First-principles data

formula & space group & functional & result \\
\hline
GdCo$_{2}$B$_{2}$C & I4/mmm & r2SCAN & normalized volume derivative of the magnetic moment, (V/M)(dM/dV) 0.82; B 184 GPa \\
Y$_{4}$ZnGa$_{3}$ & Imm2 & r2SCAN & normalized volume derivative of the magnetic moment, (V/M)(dM/dV) -1.49; B 69.0 GPa \\
orthorhombic dichromium boride & - & r2SCAN & normalized volume derivative of the magnetic moment, (V/M)(dM/dV) 17.6; B 125 GPa \\
La8CoAl2 & C2/m & r2SCAN & normalized volume derivative of the magnetic moment, (V/M)(dM/dV) 7.28; B 39.9 GPa \\
Mn2IrPt9 & P4/mmm & r2SCAN & normalized volume derivative of the magnetic moment, (V/M)(dM/dV) 0.52; B 244 GPa \\
Fe$_{3}$Ni$_{3}$Ga$_{2}$ & Pmmm & r2SCAN & normalized volume derivative of the magnetic moment, (V/M)(dM/dV) 0.56; B 177 GPa \\
VFeCoRh & I$\bar{4}$m2 & r2SCAN & normalized volume derivative of the magnetic moment, (V/M)(dM/dV) 1.28; B 185 GPa \\
Heusler Co$_{2}$VSi & - & r2SCAN & normalized volume derivative of the magnetic moment, (V/M)(dM/dV) 0.22; B 241 GPa \\
TiAgIn & Cmcm & r2SCAN & normalized volume derivative of the magnetic moment, (V/M)(dM/dV) 0.63; B 98.2 GPa \\
VFeIrPt & Pmmm & r2SCAN & normalized volume derivative of the magnetic moment, (V/M)(dM/dV) 1.18; B 237 GPa \\
Lu5Sn3O & I4/mcm & r2SCAN & normalized volume derivative of the magnetic moment, (V/M)(dM/dV) -0.35; B 75.3 GPa \\
Sr$_{2}$CaAg & Cmcm & r2SCAN & normalized volume derivative of the magnetic moment, (V/M)(dM/dV) -2.16; B 18.4 GPa \\
ZrTi$_{2}$CuN & P4/mmm & r2SCAN & normalized volume derivative of the magnetic moment, (V/M)(dM/dV) 2.43; B 167 GPa \\
LaMn4P12 & Im-3 & r2SCAN & normalized volume derivative of the magnetic moment, (V/M)(dM/dV) 1.74; B 137 GPa \\
TiCr$_{5}$Ga$_{2}$ & P$\bar{4}$m2 & r2SCAN & normalized volume derivative of the magnetic moment, (V/M)(dM/dV) 1.21; B 95.4 GPa \\
Ti$_{4}$MoCo$_{3}$ & P4/mmm & r2SCAN & normalized volume derivative of the magnetic moment, (V/M)(dM/dV) 2.20 \\
Mg$_{2}$FeCuGa$_{4}$ & Amm2 & r2SCAN & normalized volume derivative of the magnetic moment, (V/M)(dM/dV) 1.09; B 82.8 GPa \\
MnIrPd$_{6}$ & Fm$\bar{3}$m & r2SCAN & normalized volume derivative of the magnetic moment, (V/M)(dM/dV) 0.40; B 195 GPa \\
BaCrS$_{3}$ & Pnma & r2SCAN & normalized volume derivative of the magnetic moment, (V/M)(dM/dV) 0.45; B 48.4 GPa \\
Ni$_{4}$Pt$_{5}$Zn & P4/mmm & r2SCAN & normalized volume derivative of the magnetic moment, (V/M)(dM/dV) 0.98; B 223 GPa \\
ScCrPt$_{4}$Ga$_{2}$ & P4/mmm & r2SCAN & normalized volume derivative of the magnetic moment, (V/M)(dM/dV) 0.57; B 185 GPa \\
MgScTiS4 & Imma & r2SCAN & normalized volume derivative of the magnetic moment, (V/M)(dM/dV) 0.28; B 76.9 GPa \\
LaYIn2 & Pmmm & r2SCAN & normalized volume derivative of the magnetic moment, (V/M)(dM/dV) 1.54; B 54.8 GPa \\
NiPdPtGa & Pmmm & r2SCAN & normalized volume derivative of the magnetic moment, (V/M)(dM/dV) 0.92; B 200 GPa \\
Pd4Pt & R-3m & r2SCAN & normalized volume derivative of the magnetic moment, (V/M)(dM/dV) 1.51; B 199 GPa \\
MnRh$_{6}$In$_{5}$ & Cmmm & r2SCAN & normalized volume derivative of the magnetic moment, (V/M)(dM/dV) 0.23 \\
La$_{4}$Zn & I4/mmm & r2SCAN & normalized volume derivative of the magnetic moment, (V/M)(dM/dV) 1.34; B 31.6 GPa \\
TiCrB$_{4}$ & Immm & r2SCAN & normalized volume derivative of the magnetic moment, (V/M)(dM/dV) 1.92; B 237 GPa \\
Lu2CoGe2 & C2/m & r2SCAN & normalized volume derivative of the magnetic moment, (V/M)(dM/dV) 25.2; B 102 GPa \\
BaAgRu$_{2}$O$_{8}$ & C2/m & r2SCAN & normalized volume derivative of the magnetic moment, (V/M)(dM/dV) 0.11; B 18.0 GPa \\
Ni12SnGe3 & P4/mmm & r2SCAN & normalized volume derivative of the magnetic moment, (V/M)(dM/dV) 3.29; B 206 GPa \\
NiPt & Pmma & r2SCAN & normalized volume derivative of the magnetic moment, (V/M)(dM/dV) 0.81; B 219 GPa \\